{"formula": "Mg2OSe", "sg": "No. 59", "case": "substitutional F impurity at the Se site (F_Se), in the growth that favours it most", "xc": "r2SCAN with HSE06 band edges", "energy of formation for net charge +1 with the electron chemical potential at the VBM [eV]": -1.20, "energy of formation for net charge 0 with the electron chemical potential at the VBM [eV]": 1.80, "energy of formation for net charge -1 with the electron chemical potential at the VBM [eV]": 4.96}
{"formula": "Cu2In2Te3S", "sg": "C2", "case": "F on Te's site, site 2a at 0 0.76 0, in the growth that favours it most", "xc": "r2SCAN+rVV10 with HSE06 band edges", "energy of formation for net charge +1 with the electron chemical potential at the VBM [eV]": 0.92, "energy of formation for net charge -1 with the electron chemical potential at the VBM [eV]": 2.30}
{"formula": "β-YB3H12", "case": "B-site vacancy (V_B), in equilibrium with the phases into which the crystal would decompose", "xc": "r2SCAN with HSE06 band edges", "energy of formation for net charge +1 with the electron chemical potential at the VBM [eV]": -1.92, "energy of formation for net charge 0 with the electron chemical potential at the VBM [eV]": 2.85, "energy of formation for net charge -1 with the electron chemical potential at the VBM [eV]": 7.87}
{"formula": "In2Ca3Si3O12 garnet", "case": "substitutional N impurity at the O site (N_O), in the growth that favours it most", "xc": "r2SCAN with HSE06 band edges", "energy of formation for net charge +2 with the electron chemical potential at the VBM [eV]": -0.27, "energy of formation for net charge +1 with the electron chemical potential at the VBM [eV]": 1.01, "energy of formation for net charge 0 with the electron chemical potential at the VBM [eV]": 2.91, "energy of formation for net charge -1 with the electron chemical potential at the VBM [eV]": 5.89}
{"formula": "Al2SbAs", "sg": "I-42d", "case": "Al vacancy, in the growth that favours it most", "xc": "r2SCAN+rVV10 with HSE06 band edges", "remark": "further charges may be stable", "energy of formation for net charge +1 with the electron chemical potential at the VBM [eV]": 2.83, "energy of formation for net charge 0 with the electron chemical potential at the VBM [eV]": 3.32, "energy of formation for net charge -1 with the electron chemical potential at the VBM [eV]": 3.82, "energy of formation for net charge -2 with the electron chemical potential at the VBM [eV]": 4.54, "energy of formation for net charge -3 with the electron chemical potential at the VBM [eV]": 5.94}
{"formula": "ordered In0.25Al0.75Sb", "sg": "No. 215", "case": "Al-site vacancy (V_Al), in the growth that favours it most", "xc": "r2SCAN+rVV10 with HSE06 band edges", "remark": "further charges may be stable", "energy of formation for net charge +3 with the electron chemical potential at the VBM [eV]": 2.50, "energy of formation for net charge +2 with the electron chemical potential at the VBM [eV]": 2.61, "energy of formation for net charge +1 with the electron chemical potential at the VBM [eV]": 2.30, "energy of formation for net charge 0 with the electron chemical potential at the VBM [eV]": 2.83, "energy of formation for net charge -1 with the electron chemical potential at the VBM [eV]": 2.85, "energy of formation for net charge -2 with the electron chemical potential at the VBM [eV]": 3.55}
{"formula": "RbH2PO2", "sg": "No. 62", "case": "H-site vacancy (V_H), site 4c at -0.02 0.25 0.55, in equilibrium with the phases into which the crystal would decompose", "xc": "r2SCAN with HSE06 band edges", "remark": "From another starting structure this defect rearranged the whole cell, so a lower form exists, its energies are upper limits, and its levels may be wrong", "energy of formation for net charge +1 with the electron chemical potential at the VBM [eV]": -0.86, "energy of formation for net charge 0 with the electron chemical potential at the VBM [eV]": 1.39, "energy of formation for net charge -1 with the electron chemical potential at the VBM [eV]": 5.73}
{"formula": "Sn2Zn2AsP3", "sg": "No. 5", "case": "substitutional Sb impurity at the Sn site (Sb_Sn), in the growth that favours it most", "xc": "r2SCAN with HSE06 band edges", "energy of formation for net charge +1 with the electron chemical potential at the VBM [eV]": 0.33, "energy of formation for net charge 0 with the electron chemical potential at the VBM [eV]": 1.43, "energy of formation for net charge -1 with the electron chemical potential at the VBM [eV]": 2.89}
{"formula": "CuHg2InS4", "sg": "Pmn21", "case": "N on S's site, site 2a at 0 0.16 0.65, in the growth that favours it most", "xc": "r2SCAN with HSE06 band edges", "energy of formation for net charge +1 with the electron chemical potential at the VBM [eV]": 4.76, "energy of formation for net charge 0 with the electron chemical potential at the VBM [eV]": 4.02, "energy of formation for net charge -1 with the electron chemical potential at the VBM [eV]": 4.05}
{"formula": "AlPd2Hf2Sb", "sg": "No. 122", "case": "substitutional O impurity at the Sb site (O_Sb), in the growth that favours it most", "xc": "r2SCAN with HSE06 band edges", "remark": "further charges may be stable", "energy of formation for net charge +1 with the electron chemical potential at the VBM [eV]": 5.41, "energy of formation for net charge 0 with the electron chemical potential at the VBM [eV]": 5.30, "energy of formation for net charge -1 with the electron chemical potential at the VBM [eV]": 5.54, "energy of formation for net charge -2 with the electron chemical potential at the VBM [eV]": 6.24, "energy of formation for net charge -3 with the electron chemical potential at the VBM [eV]": 7.12}
{"formula": "Bi2ZnBa2", "sg": "No. 72", "case": "substitutional Al impurity at the Zn site (Al_Zn), in the growth that favours it most", "xc": "r2SCAN+rVV10 with HSE06 band edges", "energy of formation for net charge +1 with the electron chemical potential at the VBM [eV]": 0.01, "energy of formation for net charge 0 with the electron chemical potential at the VBM [eV]": 0.54}
{"formula": "NaPO3", "sg": "No. 2", "case": "substitutional Li impurity at the Na site (Li_Na), site 2i at 0.42 0.74 0.7, in the growth that favours it most", "xc": "r2SCAN with HSE06 band edges", "energy of formation for net charge 0 with the electron chemical potential at the VBM [eV]": 0.20}
{"formula": "La2S3", "sg": "No. 62", "case": "S-site vacancy (V_S), site 4c at 0.37 0.25 0.57, in the growth that favours it most", "xc": "r2SCAN+rVV10 with HSE06 band edges", "remark": "further charges may be stable", "energy of formation for net charge +2 with the electron chemical potential at the VBM [eV]": -2.74, "energy of formation for net charge +1 with the electron chemical potential at the VBM [eV]": -1.09, "energy of formation for net charge 0 with the electron chemical potential at the VBM [eV]": 0.62}
{"formula": "Sb4(P2Se6)3", "sg": "P21/c", "case": "Br on Se's site, site 4e at 0.43 0.14 0.38, in the growth that favours it most", "xc": "r2SCAN+rVV10 with HSE06 band edges", "energy of formation for net charge +1 with the electron chemical potential at the VBM [eV]": -0.14, "energy of formation for net charge -1 with the electron chemical potential at the VBM [eV]": 2.44}
{"formula": "Sr3Te2S", "sg": "No. 139", "case": "substitutional Sm impurity at the Sr site (Sm_Sr), site 4e at 0 0 0.34, in the growth that favours it most", "xc": "r2SCAN+rVV10 with HSE06 band edges", "remark": "further charges may be stable", "energy of formation for net charge +1 with the electron chemical potential at the VBM [eV]": -1.56, "energy of formation for net charge 0 with the electron chemical potential at the VBM [eV]": 0.92}
{"formula": "V2ZrCaO8", "sg": "No. 119", "case": "vanadium-site vacancy (v_V), site 2b at 0 0 0.5, in the growth that favours it most", "xc": "r2SCAN with HSE06 band edges", "energy of formation for net charge +3 with the electron chemical potential at the VBM [eV]": 1.44, "energy of formation for net charge +2 with the electron chemical potential at the VBM [eV]": 2.29, "energy of formation for net charge +1 with the electron chemical potential at the VBM [eV]": 4.07, "energy of formation for net charge 0 with the electron chemical potential at the VBM [eV]": 6.51, "energy of formation for net charge -1 with the electron chemical potential at the VBM [eV]": 8.89, "energy of formation for net charge -2 with the electron chemical potential at the VBM [eV]": 11.40}